* tetragonal Mo4V5Ti in P4/mmm: r2SCAN energy above the convex hull 33 meV per atom, atomization energy per atom 5.14 eV atom⁻¹, DOS(EF) 0.89 per eV per atom, unenhanced Sommerfeld coefficient γ 20.9 mJ/(mol K²), ρ 7.85 g/cm3
* Ba2Mn(OH)6 in P21/c: r2SCAN+U vibrational entropy S_vib at T = 50 K 28 J/(mol K), vibrational entropy S_vib at T = 100 K 88 J/(mol K), vibrational entropy S_vib at T = 200 K 201 J/(mol K), vibrational entropy S_vib at T = 298 K 291 J/(mol K), vibrational entropy S_vib at T = 600 K 483 J/(mol K), vibrational entropy S_vib at T = 1000 K 640 J/(mol K)